At the r2SCAN meta-GGA level, intermetallic Ni$_3$Rh$_3$Zn (R$\bar{3}$, #148) shows an electron occupation of the 3d subshell per nickel atom of 8.8, a Ni 3d-band center vs. E$_F$ (occupied states) of -2.20 eV, an electron occupation of the 4d subshell per rhodium atom of 8.4, a Rh 4d-band center vs. E$_F$ (occupied states) of -2.90 eV, an electron occupation of the 3d subshell per zinc atom of 10 and a Zn 3d-band center vs. E$_F$ (occupied states) of -7.28 eV.
According to r2SCAN meta-GGA, intermetallic Mg$_3$ZrNi$_4$ (P4/mmm, #123) has a plasma energy ħω_p of 3.72 eV, an RMS Fermi velocity of 4.27 ×10⁵ m/s, a ρ$_0$ × λ of 16.2 ×10⁻¹⁶ Ω m², a minimum plasma frequency of 2.39 eV, a maximum Drude plasma frequency of 4.23 eV and a ρλ product along the best axis of 12.8 ×10⁻¹⁶ Ω m².
At the DFT-LDA level, a (010)-cut slab of intermetallic NiCu$_2$Al$_2$ (approximately 7 Å in thickness, {001}-oriented with respect to the parent tetragonal axes) shows a calculated electronic band gap of 0.00 eV.
According to r2SCAN+U, clinopyroxene CaCoGe$_2$O$_6$ has an average self-force constant of Ca of 120 N/m, an average self-force constant of Co of 172 N/m, an average self-force constant of Ge of 575 N/m and an average self-force constant of O of 253 N/m.
According to dielectric-dependent PBE0, amorphous B1O0.33N0.78 on 4H-SiC (remark: a learned potential made the glass) has a calculated band-gap energy of the gate insulator of 6.172 eV.
According to r2SCAN+rVV10, BaIn$_2$Te$_2$S$_2$ (Cccm, #66) has a D$_{calc}$ of 4.88 g/cc, a decomposition energy (negative if stable) of 46 meV per atom and a cohesive energy of 3.77 eV per atom.
At the DFT (PBEsol) level, the cadmium zinc selenide Cd$_3$Zn$_4$Se$_7$ (R3, #146) shows an elastic-constant Debye temperature T$_D$ of 228.4 K.
At the r2SCAN with HSE06 band edges level, hydrogen at an interstitial site in barium titanium fluoride BaTi$_2$F$_{10}$ (C2/c, #15) shows a zero-phonon energy for hole capture at a centre of charge 0 of 5.17 eV, a lattice relaxation energy for hole capture by the 0 charge state of 0.75 eV, an avg. phonon energy (h⁺ capture at q = 0) of 73 meV, a S (Huang–Rhys, lower bound) for h⁺ capture at q = 0 of 10.2 and a photoluminescence peak energy for radiative recombination of a valence-band hole with the defect in charge state 0 of 4.42 eV.
According to r2SCAN meta-GGA, LiBiS2 (R-3m) has an electron occupation of the 6s subshell per bismuth atom of 2.0, a Bi 6s-band center vs. VBM (occupied states) of -9.90 eV, an electron occupation of the 6p subshell per bismuth atom of 2.1, an electron occupation of the 3p subshell per sulfur atom of 4.9 and a S 3p-band center vs. VBM (occupied states) of -2.28 eV.
At the r2SCAN meta-GGA level, a neutral vacancy on the aluminum sublattice (next to 10 Al and 2 Ni) in nickel trialuminide (NiAl$_3$) (Pmmm, #47) (32-atom host supercell) shows a density of states N(E) averaged over approximately E$_F$ ± 0.4 eV of 0.372 states/eV per atom.
According to r2SCAN meta-GGA, the cobalt rhodium germanide CoRh$_2$Ge$_4$ (C2/m, #12) has a N(E$_F$) of 0.36 per eV per atom.
At the r2SCAN meta-GGA level, cerium nickel borocarbide (CeNi$_2$B$_2$C) (I4/mmm, #139) (remark: metallic, and in good metals electrons carry most of the heat) shows a K/μ of 2.64, a longitudinal acoustic velocity of 6.13 km/s, a transverse sound velocity of 3.07 km/s, a Debye sound velocity v$_D$ of 3.45 km/s, a T$_D$ of 460 K and a minimum lattice contribution to the thermal conductivity of 1.4 W/m·K.
According to DD-r2SCANH with spin-orbit coupling, LaCuTe2 (P3m1) has a difference between the lowest direct and fundamental band gaps (E$_{dir}$ − E$_g$) in DD-r2SCANH of 0.57 eV.
At the rev-vdW-DF2 level, LuCoIrGe2 (I-4m2) (-0.75% biaxial strain in the (001) plane) shows a calculated electronic band gap of 0.00 eV.
At the HSE06 with spin–orbit coupling level, electrons in IrSbS4 (C2/m) shows a (S²σ/τ)_max at T = 300 K of 19 ×10¹⁰ W/(m K² s), a (S²σ/τ)_max at T = 600 K of 41 ×10¹⁰ W/(m K² s) and a (S²σ/τ)_max at T = 900 K of 54 ×10¹⁰ W/(m K² s).
At the r2SCAN meta-GGA level, Bi$_6$SeO$_{12}$ (R$\bar{3}$, #148) shows a phonon frequency ω of the mode with the highest Raman intensity of 89 cm^-1, a percent area of the most intense Raman band of 33, a Raman scattering efficiency S of the strongest mode of 2100 ×10⁻⁹ per cm per sr, a Raman scattering efficiency integrated over the whole spectrum of 6400 ×10⁻⁹ per cm per sr and an average electronic dielectric constant of 5.92.
According to r2SCAN meta-GGA, Bi4O7 (P-1) (-1% biaxial strain in the (001) plane) has a frequency of the lowest Γ-point optical mode (negative values denote imaginary frequencies) of 53.69 cm^-1, a direction-averaged optical dielectric constant of 6.135 and a directionally averaged long-wavelength refractive index of 2.477.
At the r2SCAN meta-GGA level, KGaSiO$_4$ (P31c, #159) shows a formation energy of -2.56 eV per atom.
According to r2SCAN+SOC, the iridium platinum germanide IrPtGe (F$\bar{4}$3m, #216) has a calculated electronic band gap of 0.00 eV.
At the r2SCAN with spin–orbit coupling level, mobile holes (h⁺) in LiSiBO$_4$ (I$\bar{4}$, #82) shows a (S²σ/τ)_max at T = 300 K of 29 ×10¹⁰ W/(m K² s), a (S²σ/τ)_max at T = 600 K of 42 ×10¹⁰ W/(m K² s) and a (S²σ/τ)_max at T = 900 K of 40 ×10¹⁰ W/(m K² s).
At the r2SCAN meta-GGA level, the barium rhodium arsenide BaRh$_6$As$_4$ (P$\bar{6}$m2, #187) shows an intensity reflection coefficient at 450 nm of 52 %, an intensity reflection coefficient at 550 nm of 55 %, an intensity reflection coefficient at 633 nm of 51 % and an intensity reflection coefficient at 650 nm of 52 %.
According to HSE06 hybrid DFT, C on Al's site in wurtzite AlN (P63mc) has a zero-phonon energy for hole capture at a centre of charge 0 of 3.97 eV, a lattice relaxation energy for hole capture by the 0 charge state of 1.44 eV, an avg. phonon energy (h⁺ capture at q = 0) of 74 meV, a S (Huang–Rhys, lower bound) for h⁺ capture at q = 0 of 19.5, a crossing-point barrier for nonradiative multiphonon hole capture by the center in charge state 0 of 1.11 eV and a photoluminescence peak energy for radiative recombination of a valence-band hole with the defect in charge state 0 of 2.53 eV.
At the r2SCAN meta-GGA level, a neutral vacancy on the oxygen sublattice in hexagonal perovskite Ba$_5$Ta$_4$O$_{15}$ (Wyckoff 6i, x = 0.16, y = 0.84, z = 0.39, oxygen-rich growth) shows a formation energy before relaxation of 6.74 eV and a net moment change of 0.0 μB.
At the r2SCAN meta-GGA level, the francium copper tin fluoride Fr$_2$Cu$_3$SnF$_{12}$ (R$\bar{3}$m, #166) shows a valence-band hole effective mass within the ab plane of 9.4 mₑ and a hole effective mass along the c axis of 3.8 mₑ.
According to r2SCAN meta-GGA, intermetallic La$_3$Au$_2$ (I4/mmm, #139) has a lattice parameter a of 3.816 Å, a c-axis lattice parameter of 19.75 Å, a D$_{calc}$ of 9.358 g/cc, an average distance from each atom to its closest neighbor of 3.225 Å and a minimum distance from Au to any other atom of 3.206 Å.
According to PBEsol+DMFT, CdI2-type titanium ditelluride (uniaxial strain ∥ [11$\bar{2}$0]: +1%) has a highest long-lived on-site d-electron moment in the paramagnetic (PM) phase of 0.120 μB, a highest instantaneous on-site magnetic moment of the d electrons of 1.544 μB and a mass enhancement factor of 1.152.
According to LAK, intermetallic Pd$_2$AgAl (P4/mmm, #123) has a density of states N(E) averaged over approximately E$_F$ ± 0.2 eV of 0.296 states/eV per atom and a Fermi velocity averaged over the Fermi surface of 9.011 10⁵ m/s.
According to r2SCAN+U+rVV10, K3AgCo2Cl8 (P-3m1) has a ΔE to next VB (same spin) of 0.16 eV.
At the r2SCAN meta-GGA level, the zirconium nitride Zr$_4$N (Cmce, #64) (remark: without LO-TO splitting) shows a highest-frequency Γ mode without LO–TO splitting of 535 cm^-1.
According to r2SCAN meta-GGA, the indium molybdenum oxide In$_2$MoO$_6$ (P4$_2$/mnm, #136) has an energy above hull (E$_{hull}$) of 79 meV per atom, a cohesive energy of 4.95 eV per atom and a D$_{calc}$ of 6.33 g/cc.
According to r2SCAN meta-GGA, Y$_2$Te$_4$SO$_{14}$ (P$\bar{1}$, #2) has a shortest S–O distance of 1.47 Å, a shortest Te–O distance of 1.84 Å and a shortest Y–O distance of 2.16 Å.
At the r2SCAN+rVV10 level, the lanthanum promethium palladium selenide LaPmPdSe$_3$ (P2$_1$/m, #11) shows a V/N of 25.2 Å3/atom.